Computed values

At the r²SCAN+rVV10 level, RbBrCl in I4/mmm shows a mean Bader basin volume (Rb) of 28.0 Å³, a mean Bader basin volume (Br) of 39.0 Å³ and a mean Bader basin volume (Cl) of 33.9 Å³.
According to r2SCAN, recoil-free γ-ray resonance absorption by iridium-193 in cesium copper iridium fluoride (Cs$_{2}$Cu$_{3}$IrF$_{12}$) in R-3m, no. 166 has an isomer shift against Ir metal (Ir) of -1.69 mm/s.
At the PBEsol+DMFT level, intermetallic Mn$_{2}$AlAu in P4/mmm, no. 123 (constrained to the Mn$_{2}$AlZn lattice) shows a largest lasting moment of a d shell in the paramagnet of 2.508 μB and a largest instantaneous moment of a d shell of 2.949 μB.
According to r2SCAN, Zr5Ga in P4/mmm has a states at the Fermi level per eV per atom of its element (Zr 4d) of 1.11, a states at the Fermi level per eV per atom of its element (Ga 4s) of 0.029 and a states at the Fermi level per eV per atom of its element (Ga 4p) of 0.30.
According to r²SCAN+rVV10, Rb$_{5}$PSe$_{4}$Cl$_{2}$ in Amm2, no. 38 has a nearest neighbours (P–Se) of 2.20 Å and a nearest neighbours (Rb–Cl) of 3.26 Å.
According to r2SCAN, Sr$_{3}$(BO$_{3}$)$_{2}$ in R-3c, no. 167 has a percent change of axes for 1 percent of volume (a) of 0.12 and a percent change of axes for 1 percent of volume (c) of 0.75.
According to r2SCAN, intermetallic Hf$_{4}$Fe$_{3}$Pt in Pmmm, no. 47 has a magnetic moment of 0.2 μB per atom.
At the r2SCAN level, Ti4MoGe3 in I4/mcm shows a formation energy of -0.7 eV per atom.
According to r²SCAN+rVV10, tin sulfide (SnS) in P-1, no. 2 has an electron mass (at 2° from the normal to the ab plane) of 0.091 m_e, an electron mass (at 20° from b) of 0.66 m_e and an electron mass (at 20° from a) of 0.88 m_e.
According to r2SCAN, Sr$_{2}$Pd$_{6}$AsTe in Pmmn, no. 59 has a formation energy of -0.7 eV per atom.
According to r2SCAN, intermetallic LaHfFe$_{10}$ in Pmmm, no. 47 has an electrons per atom (filled shells, Fe 3d) of 6.7 and a band centre from the Fermi level (filled shells, Fe 3d) of -2.41 eV.
According to HSE06 + spin-orbit coupling, CB electrons in magnesium scandium rhodium oxide (MgScRhO$_{4}$) in Imma, no. 74 has a Seebeck coefficient at 900 K (doping 1e+18 per cm³) of -652 μV/K, a Seebeck coefficient at 900 K (doping 1e+19 per cm³) of -456 μV/K, a Seebeck coefficient at 900 K (doping 1e+20 per cm³) of -275 μV/K and a Seebeck coefficient at 900 K (doping 1e+21 per cm³) of -142 μV/K.
According to HSE06, Ni$_{Te}$ in amorphous TeO (atomic ratio Te:O = 33.3:66.7) (remark: this method missed its lab check; a learned potential made the glass) has a standard deviation over sites of the vertical level above valence band (charge +1 to 0) of 0.33 eV and a standard deviation over sites of the vertical level above valence band (charge -1 to -2) of 0.26 eV.
According to HSE06, TiNF in P4/nmm, no. 129 has a calculated band gap of 1.5 eV.
According to r²SCAN-L, indium gallium arsenide (In$_{2}$GaAs$_{3}$) in C2/m, no. 12 (at a pressure of 1 GPa) has a density of states within about 0.4 eV of the Fermi level of 0.306 states/eV per atom.
At the HSE06 level, C$_{6}$H$_{6}$S$_{6}$ in P2$_{1}$/c, no. 14 shows a calculated least direct gap of 3.34 eV and a calculated band gap with spin-orbit coupling of 3.34 eV.
At the HSE06 level, intermetallic Ni$_{2}$CuAl in Pmmm, no. 47 shows a density of states within about 0.2 eV of the Fermi level of 0.227 states/eV per atom and a mean Fermi velocity of 8.082 10⁵ m/s.
At the r²SCAN with HSE06 band edges level, interstitial Cr in beta-Ga2O3 in C2/m (in the growth that favours it most) (remark: further charges may be stable) shows a formation energy with Fermi level at valence band top (charge +6) of -6.26 eV, a formation energy with Fermi level at valence band top (charge +5) of -6.35 eV, a formation energy with Fermi level at valence band top (charge +4) of -6.76 eV, a formation energy with Fermi level at valence band top (charge +3) of -5.80 eV and a formation energy with Fermi level at valence band top (charge +2) of -1.88 eV.
According to r2SCAN, neutral V$_{Ti}$ in TiAsTe in Immm, no. 71 (Ti-rich growth conditions) has a unrelaxed formation energy of 4.41 eV and a change of net moment of 0.0 μB.
At the LDA (VWN)+SOC level, CaYRh2 in P4/mmm (remark: doubtful) shows a density of states within about 0.2 eV of the Fermi level of 0.434 states/eV per atom and a mean Fermi velocity of 5.913 10⁵ m/s.
According to r2SCAN, half-Heusler HfRhSb has a mean Bader basin volume (Hf) of 14.7 Å³, a mean Bader basin volume (Rh) of 21.6 Å³ and a mean Bader basin volume (Sb) of 25.1 Å³.
According to r2SCAN, LiNbO3 in C2/c has a mean longitudinal polar phonon of 79 meV.
According to r2SCAN, intermetallic RhZn$_{2}$In in I4/mmm, no. 139 has a calculated band gap of 0.0 eV.
At the r²SCAN+rVV10 with HSE06 band edges level, P63/mmc WSe2(0001) on P63mc CuI(0001)A shows a valence offset (film less substrate) of -0.19 eV and a conduction offset (film less substrate) of -1.37 eV.